{"formula": "orthorhombic TbMnO3", "sg": "Pnma, orthorhombic", "xc": "r2SCAN+U", "Curie temperature without 4f moments [K]": 105, "mean field temperature without 4f moments [K]": 167, "Curie Weiss temperature without 4f moments [K]": 167, "magnon bandwidth [meV]": 45, "spin wave stiffness [meV Å²]": 38, "exchange stiffness [pJ/m]": 1.1}